Simulation summary

DD-r2SCANH with spin-orbit coupling predicts that Li2 Nb4 O12 Zn1 (space group P1) has a calculated Eg of 5.12 eV.
r2SCAN+rVV10 shifted to the HSE06 gap predicts that C₆H₂CaO₄S (space group Pbcm) has a RI (long-wavelength limit) of 1.89, an ε_inf of 3.57, a refractive index at 589 nm of 1.96, an optical birefringence (λ → ∞) of 0.383, a birefringence Δn at 589 nm of 0.467 and an Abbe number of 15.
MACE-MPA-0 (machine-learned potential) predicts that Li7 Pt2 (space group P3̄1m) has a bulk modulus K of 37 GPa.
r2SCAN+rVV10 with dielectric-dependent hybrid r2SCAN band edges gives Fd-3m Ge(110) on P-4m2 Ga2AsP(100) [zincblende (110)], fit 3 (remark: this method missed its lab check) a band offset VBM(film) − VBM(substrate) of 0.83 eV and a band offset CBM(film) − CBM(substrate) of -0.40 eV.
r2SCAN predicts that Al1 Pt1 Ti1 (space group P6̄2m) has an optical absorption per unit volume of a small spherical particle in water between 400 and 700 nm of 14 μm²/μm³ and an optical absorption per unit volume of a small spherical particle in water between 700 and 1350 nm of 3.3 μm²/μm³.
r2SCAN gives a Ba4 Bi2 Te1(310) slab (space group I4̄2d) a specific surface energy of 0.53 J/m^2.
WC gives Co1 Rh1 (space group R3̄m) a magnetization M of 1.01 μB per atom.
r2SCAN+rVV10 predicts that Ca2 O1 Sb2 Sr1 Yb1 (space group I4mm) has a number of electrons in occupied 5d states per Yb atom of 1.4, a DOS-weighted average of E − EF over occupied Yb 5d states of -4.29 eV, a number of electrons in occupied 4f states per Yb atom of 13.9, a DOS-weighted average of E − EF over occupied Yb 4f states of -0.10 eV, a number of electrons in occupied 5s states per Sb atom of 1.6 and a DOS-weighted average of E − EF over occupied Sb 5s states of -9.56 eV.